{"formula": "KBaAsO4", "sg": "Pnma", "case": "(100) surface, ending in K over O, 2 O, As and BaO, from the bulk band edges", "xc": "HSE06", "surface ionization potential (IP) [eV]": 7.11}
{"formula": "wurtz-stannite Ag2CdSiS4", "case": "(120)-oriented surface, top layer Ag, then S, Cd (out of CdS), S (out of CdS) and S, from the bulk band edges", "xc": "r2SCAN", "surface ionization potential (IP) [eV]": 5.56}
{"formula": "AlSF", "sg": "P-6m2, No. 187", "case": "(11-20)-oriented surface", "xc": "r2SCAN", "surface ionization potential (IP) [eV]": 7.04}
{"formula": "Hg2(H4TeO6)(H6TeO6)·2H2O", "sg": "P-1, No. 2", "case": "(010)-oriented surface, top layer O, then H (out of HO), H, O (out of HO), O, H (out of HO), H2Te, O (out of HO) and O, from the bulk band edges", "xc": "r2SCAN+rVV10", "surface ionization potential (IP) [eV]": 6.55}
{"formula": "MoTe2", "sg": "Cmce, No. 64", "case": "(001)-oriented surface, top layer Te, then Mo, pattern: 2 of 2 that end so, from the bulk band edges", "xc": "r2SCAN+rVV10", "surface ionization potential (IP) [eV]": 5.00, "measured": "MoTe2 (P63/mmc): surface ionisation energy = 4.9 eV ((0001) face, photoemission)"}
{"formula": "Na3AlP2", "sg": "Ibam", "case": "(121) surface, ending in Na over Na and NaAl, from the bulk band edges", "xc": "HSE06", "surface ionization potential (IP) [eV]": 3.59}
{"formula": "Sc7BCl12", "sg": "R3, No. 146", "case": "(10-10)-oriented surface, top layer Cl, then Cl, Cl (out of ScCl), Sc, Cl, Sc, Cl, ScCl and ScB, from the bulk band edges", "xc": "HSE06", "surface ionization potential (IP) [eV]": 4.35}
{"formula": "HgZn2S2Se", "sg": "R3m, No. 160", "case": "(11-20)-oriented surface, 7.9 Å film", "xc": "r2SCAN", "surface ionization potential (IP) [eV]": 5.94}
{"formula": "CuScSnSeS2", "sg": "Cmcm, No. 63", "case": "(100)-oriented surface, top layer CuScSnSeS2, then CuScSnSeS2, from the bulk band edges", "xc": "r2SCAN", "surface ionization potential (IP) [eV]": 4.97}
{"formula": "Cu3In3SiSe8", "sg": "P-4, No. 81", "case": "(102)-oriented surface, top layer Se, then Cu and In2Se3, from the bulk band edges", "xc": "HSE06", "surface ionization potential (IP) [eV]": 6.11}
{"formula": "LaGdAl2O6", "sg": "R32, No. 155", "case": "(10-14)-oriented surface", "xc": "r2SCAN", "surface ionization potential (IP) [eV]": 6.52}
{"formula": "ZnInGeAs3", "sg": "Cm, No. 8", "case": "(010)-oriented surface", "xc": "r2SCAN", "surface ionization potential (IP) [eV]": 5.10}
{"formula": "LiCa4B3N6", "sg": "Im-3m", "case": "(100) surface, ending in half a plane of Ca over N, from the bulk band edges", "xc": "HSE06", "surface ionization potential (IP) [eV]": 2.68}
{"formula": "Ba3Ga10GeO20", "sg": "C2/m, No. 12", "case": "(010)-oriented surface, top layer 2 O, then 2 Ga, from the bulk band edges", "xc": "r2SCAN", "surface ionization potential (IP) [eV]": 7.50}
{"formula": "Ti3Pt4Bi2Sb2", "sg": "I-42m, No. 121", "case": "(110)-oriented surface, top layer Pt, then Ti2Bi2, from the bulk band edges", "xc": "r2SCAN", "surface ionization potential (IP) [eV]": 4.39}
{"formula": "CsMgTlTe2", "sg": "C2/m, No. 12", "case": "(010)-oriented surface, 9.4 Å film", "xc": "AM05", "surface ionization potential (IP) [eV]": 4.02}
{"formula": "BeMoO4", "sg": "P3121, No. 152", "case": "(10-12)-oriented surface", "xc": "r2SCAN", "surface ionization potential (IP) [eV]": 8.01}
{"formula": "AlTaO4", "sg": "C2/m, No. 12", "case": "(001)-oriented surface, top layer 2 O, then Al, from the bulk band edges", "xc": "HSE06", "surface ionization potential (IP) [eV]": 8.30}
{"formula": "SrZnSbF", "sg": "P4/nmm, No. 129", "case": "(100)-oriented surface, top layer SrZnSbF, then SrZnSbF, from the bulk band edges", "xc": "r2SCAN", "surface ionization potential (IP) [eV]": 3.38}
{"formula": "chalcopyrite MgGeAs2", "case": "(110)-oriented surface, top layer As, then MgGe, from the bulk band edges", "xc": "HSE06", "surface ionization potential (IP) [eV]": 5.38}
{"formula": "K4MgBi2", "sg": "R-3m", "case": "(0001) surface", "xc": "r2SCAN", "surface ionization potential (IP) [eV]": 3.05}
{"formula": "La2OSeF2", "sg": "R-3m", "case": "(10-14) surface, ending in F over La, from the bulk band edges", "xc": "HSE06", "surface ionization potential (IP) [eV]": 5.59}
{"formula": "KNbS2", "sg": "P63/mmc", "case": "(0001) surface, ending in half a plane of K over S, from the bulk band edges", "xc": "HSE06", "surface ionization potential (IP) [eV]": 1.93}
{"formula": "Sc2Te3", "sg": "Immm", "case": "(011) surface, ending in Te over Sc, Te and Sc, from the bulk band edges", "xc": "HSE06", "surface ionization potential (IP) [eV]": 5.18}
{"formula": "BaMo3O10", "sg": "P21/c, No. 14", "case": "(100)-oriented surface, top layer 2 O, then O, from the bulk band edges", "xc": "r2SCAN", "surface ionization potential (IP) [eV]": 7.62}
{"formula": "ordered CdS0.8Se0.2", "sg": "I-4, No. 82", "case": "(100)-oriented surface, 13.9 Å film", "xc": "LDA", "surface ionization potential (IP) [eV]": 5.79}
{"formula": "Ca2N2S", "sg": "C2/c", "case": "(010) surface, 3.9 Å film", "xc": "PBEsol", "surface ionization potential (IP) [eV]": 3.09}
{"formula": "vacancy-ordered double perovskite Cs2SnCl6", "case": "(111)-oriented surface, top layer CsCl3, then Sn, from the bulk band edges", "xc": "HSE06", "surface ionization potential (IP) [eV]": 7.68}
{"formula": "AgInAl4Te8", "sg": "C2, No. 5", "case": "(001)-oriented surface, top layer Te, then AgAl, from the bulk band edges", "xc": "r2SCAN+rVV10", "surface ionization potential (IP) [eV]": 5.91}
{"formula": "Nd3Si2S8Br", "sg": "C2/c, No. 15", "case": "(110)-oriented surface, top layer a half-occupied layer of Br, then Nd, from the bulk band edges", "xc": "HSE06", "remark": "4f levels left out", "surface ionization potential (IP) [eV]": 6.92}
{"formula": "BaPdSbO6", "sg": "P312, No. 149", "case": "(11-20)-oriented surface, 10.5 Å film", "xc": "PBEsol", "surface ionization potential (IP) [eV]": 6.60}
{"formula": "Nb2O2F3", "sg": "C2/c, No. 15", "case": "(100)-oriented surface, top layer a half-occupied layer of F, then F and Nb, from the bulk band edges", "xc": "HSE06", "surface ionization potential (IP) [eV]": 6.01}